Simulation summary

Compound & Space group & Case & Method & Remark & Result \\
\hline
CuNbO3 & R-3c & - & DFT (r2SCAN) & has imaginary modes & lowest phonon frequency ω$_{min}$ (imaginary shown as negative) -119 cm⁻¹; highest phonon frequency ω$_{max}$ 792 cm⁻¹ \\
Be1 P2 & P2$_{1}$/c, #14 & +1% biaxial strain parallel to (010) & DSH & - & calculated electronic band gap 1.8 eV \\
La2 O5 Si1 & C2/c, #15 & holes & r2SCAN + SOC & The holes are so heavy that they may hop rather than move in bands, which the calculation assumes & Seebeck coefficient S at T = 600 K and doping concentration 1e+18 cm⁻³ 788 μV/K; Seebeck coefficient S at T = 600 K and doping concentration 1e+19 cm⁻³ 590 μV/K; Seebeck coefficient S at T = 600 K and doping concentration 1e+20 cm⁻³ 392 μV/K; Seebeck coefficient S at T = 600 K and doping concentration 1e+21 cm⁻³ 197 μV/K \\
Cr1 O4 Zr1 & C2/c, #15 & - & r2SCAN+U & - & density 5.59 g cm⁻³; energy above the lowest-energy combination of other phases 70 meV/atom \\
Ni2 O5 P1 & I4$_{1}$/amd, #141 & - & r2SCAN+U & - & magnetization 0.42 T; spin polarization at the Fermi level 100 % \\
Co4 Ni4 Pt5 & I4/m, #87 & - & r2SCAN + SOC & - & m$_{orb}$(Co) for M ∥ a 0.071 μB \\
Co1 Sb2 Zr6 & P$\bar{6}$2m, #189 & - & DFT (r2SCAN) & - & DOS at E$_{F}$ with SOC 0.66 per eV per atom \\
F4 Pd1 Sr1 & I4/mcm, #140 & at T = 300 K & DFT (r2SCAN) & - & wavenumber below which modes carry 50% of the heat in a polycrystal with 100 nm grains 60 cm⁻¹; wavenumber below which modes carry 90% of the heat in a polycrystal with 100 nm grains 147 cm⁻¹ \\
ScIrPdZn & F-43m & - & DFT (r2SCAN) & - & mean atoms-in-molecules (AIM) charge on Sc 1.62 e; mean atoms-in-molecules (AIM) charge on Ir -1.33 e; mean atoms-in-molecules (AIM) charge on Pd -0.67 e; mean atoms-in-molecules (AIM) charge on Zn 0.38 e \\
Ge1 La2 O8 Ru1 & C2, #5 & - & DFT (r2SCAN) & - & nearest-neighbour Ge–O distance 1.76 Å; nearest-neighbour Ru–O distance 1.80 Å; nearest-neighbour La–O distance 2.38 Å \\
pentlandite-type Co$_{8}$RhS$_{8}$ & - & - & DFT (r2SCAN) & - & orbital-resolved DOS at E$_{F}$ for Co 3d (eV⁻¹ per Co atom) 0.45; orbital-resolved DOS at E$_{F}$ for Rh 4d (eV⁻¹ per Rh atom) 0.047; orbital-resolved DOS at E$_{F}$ for S 3p (eV⁻¹ per S atom) 0.095 \\
Ag1 In1 Ta1 Zn1 & P4mm, #99 & - & DFT-LDA & - & volume per atom 16 Å³ per atom \\
Ag1 Al2 Ga6 & P$\bar{6}$m2, #187 & - & DFT (r2SCAN) & - & mean interband ε″ (800–2500 nm) 98 \\
LaNi3GaB & P6/mmm & - & DFT (r2SCAN) & - & L* 75; a* coordinate in CIELAB color space -3; CIE b* 0.00; C* value in CIELAB color space 3 \\
As2 Ge1 & Pbam, #55 & - & HSE06+D3 & - & net magnetization 0.0 μB per atom \\
B5 Ir2 Rh1 W2 & Imm2, #44 & - & DFT (r2SCAN) & metallic, and in good metals electrons carry most of the heat & K/G 1.67; longitudinal elastic wave velocity (v$_{l}$) 6.26 km/s; transverse wave speed c$_{T}$ 3.62 km/s; average sound velocity 4.02 km/s; θ$_{D}$ 545 K; minimum lattice thermal conductivity 1.6 W/(m K) \\
Au1 Mg1 Se4 Zn2 & I$\bar{4}$2m, #121 & +2.4% biaxial strain parallel to (001) & DFT (r2SCAN) & - & volume per atom 25 Å³ per atom \\
Au4 Cu1 Pd7 & P$\bar{1}$, #2 & - & DFT (r2SCAN) & - & Drude plasma energy ħΩ_p 4.06 eV; Fermi-surface rms average of v$_{F}$ 3.44 ×10⁵ m/s; ρ$_{0λ}$ product 13.5 ×10⁻¹⁶ Ω m²; lowest plasma frequency ω$_{p}$ 3.55 eV; highest plasma frequency ω$_{p}$ in any direction 4.58 eV; ρλ product along the best axis 11.6 ×10⁻¹⁶ Ω m² \\
C$_{40}$H$_{28}$CuN$_{2}$O$_{6}$ & P$\bar{1}$, #2 & - & hybrid DFT (HSE06) & - & magnitude of the largest Cu magnetic moment within atomic spheres 0.78 μB \\
Rh4 Sc4 Y3 & Immm, #71 & - & DFT (r2SCAN) & - & ε$_{2}$^inter(3 eV) 15; ε$_{2}$^inter(5 eV) 6.5 \\
MgAg2Cu & I-4m2 & (100) surface, 3.9 Å film & DFT-LDA & - & average DOS within approximately ±0.2 eV of the Fermi level 0.387 states/eV per atom \\
LaHfFe10 & Pmmm & - & DFT (r2SCAN) & - & magnetization 1.57 T; spin polarization at the Fermi level -55 % \\
La2CoZnBi & P4/mmm & - & r2SCAN+rVV10 & - & B$_{0}$ 66 GPa \\
Cr1 Cu1 Hf1 S4 & Cm, #8 & - & DFT (r2SCAN) & - & antiferromagnetic ordering temperature 37 K; mean-field estimate of the ordering temperature 98 K; θ$_{CW}$ 41 K; magnon bandwidth W 33 meV; max. magnon speed 4.6 km/s \\
SrLaAgTe2S & Cmcm & - & r2SCAN + SOC & - & intrinsic Seebeck coefficient at 600 K -28 μV/K; intrinsic Seebeck coefficient at 900 K -48 μV/K \\
C24 Mo13 Si2 Ti13 & R3, #146 & dopants on nearby sites & HISS & doubtful: it includes the strain energy of another functional's geometry & E$_{int}$ of the pair (< 0 for attraction) -3.569 eV \\
largely disordered Zn3Cd on amorphous HfO2 & - & - & DFT (r2SCAN) & a learned potential made the glass & workfunction of the detached gate metal 4.058 eV; rigid work of separation 0.745 J/m^2 \\
Ba1 O6 P1 V1 & P2$_{1}$/c, #14 & - & DFT (r2SCAN) & - & V$_{zz}$(Ba) -7.91 ×10²¹ V/m²; asymmetry parameter η of the Ba EFG tensor 0.84; magnitude of C$_{Q}$(Ba) 45.2 MHz; highest NQR transition frequency for Ba 25.1 MHz; V$_{zz}$(V) -7.19 ×10²¹ V/m²; asymmetry parameter η of the V EFG tensor 0.47 \\
S1 Se3 Sr4 & P2/c, #13 & - & hybrid DFT (HSE06) & - & calculated minimum direct energy gap 3.12 eV; calculated electronic band gap E$_{g}$ with SOC included 3.00 eV; calculated lowest direct bandgap including spin-orbit interaction 3.00 eV \\
hexagonal AuSn(10$\bar{1}$1)/cubic PbSe(100) stack & - & - & r2SCAN+rVV10 & this method failed a lab check: work of separation & separation work 0.819 J/m^2 \\
galaxite (MnAl$_{2}$O$_{4}$) & - & (100) surface, top layer a half-occupied layer of Mn, then 2 O, from the bulk band edges & r2SCAN+U & - & VBM depth below vacuum 5.3 eV \\
C$_{20}$H$_{18}$F$_{2}$N$_{2}$O$_{4}$ & P$\bar{1}$, #2 & under an applied pressure of 1 GPa & HSE06+D3(BJ) & doubtful: the cell isn't fully relaxed & volume per atom 8 Å³ per atom \\